First-principles data

Crystal	Symmetry	System	Functional	Result
zircon-type ZrSiO4	-	P-Y pair (P_Si–Y_Zr)	PBE0	charge-state transition level (+/0) referenced to the VBM 0.42 eV; charge-state transition level (0/2-) referenced to the VBM 6.25 eV
InGaY2N4	R3m	+3.6% uniaxial strain along [11-20], other dimensions held	DD-r²SCANH	calculated smallest valence-to-conduction band gap at the same k-point 1.743 eV